VZnO3 (R-3, no. 148) | DFT-PBEsol | magnetic moment: 0.20 μB/atom
Ga2Ni3GeSi3 (Cm, no. 8) | DFT-r2SCAN | magnetic moment: 0.00 μB/atom